First-principles data

r2SCAN meta-GGA gives MgGaAl (P6̄m2) a permittivity at 633 nm (ε1) of -27 and a permittivity at 633 nm (ε2) of 34.